Calculated properties

With DFT-PBEsol, we obtain for Cu3SbS4 in No. 215 a volume of the conventional unit cell (8 atoms) of 152.0 Å³.